- CuZn2AlTe4 (space group No. 40): r2SCAN unit-cell volume 896.7 Å³, number of formula units Z 4
- Pd6Al5 (space group No. 71): r2SCAN cell volume V (22 atoms) 326.0 Å³
- LaAlCl6 (space group C2): rev-vdW-DF2 unit cell volume 440.1 Å³, number of formula units Z 2, volume per atom 27.50 Å³
- MgAl2S4 (space group P-42m): MS2 unit cell volume 151.7 Å³, number of formula units Z 1
- W2MoCrC3N (space group No. 1): r2SCAN (remark: doubtful: the cells may be in different spin or electronic states, so their differences needn't come from the stated change) cell volume 235.9 Å³, number of atoms in the cell 24, volume per atom 9.828 Å³
- Ag3Al5 (space group No. 12): r2SCAN cell volume (Z = 2) 262.7 Å³
- AlCu (space group No. 187): EAM (force field) cell volume (2 atoms) 25.70 Å³
- WVPd4 (space group P4/mmm): PBEsol unit cell volume 86.08 Å³, number of formula units Z 1, volume per atom 14.35 Å³
- Be4Si3GeP2Sb2As4 (space group No. 1): MACE-MPA-0 (machine-learned potential) unit-cell volume 321.4 Å³, number of atoms in the cell 16
- Ga3Al2PSb4 (space group R3m): HISS cell volume (hexagonal axes) 806.8 Å³, number of formula units Z 3, volume per atom 26.89 Å³
- MgMoIr2 (space group No. 123): PBEsol cell volume (4 atoms) 59.00 Å³
- TaNb3Ni2 (space group No. 38): HSE06 cell volume 183.0 Å³, number of formula units Z 2, volume per atom 15.25 Å³